Calculations on MgY3O (space group Pmmm, #47) with r2SCAN meta-GGA yield a calculated electronic band gap of 0.0 eV.
With rSCAN, we obtain for LaNbAl4 (space group F-43m, #216) (on the lattice of ScNbAl4) a calculated electronic band gap of 0.0 eV.
Calculations on RbSbB2O6 (space group Pmn2_1, #31) with HSE06 hybrid DFT yield a calculated electronic band gap of 4.8 eV.
Calculations on Er2Ta3Ir15 (space group P4/mmm, #123) with r2SCAN meta-GGA (remark: 4f levels left out) yield a calculated electronic band gap of 0.0 eV.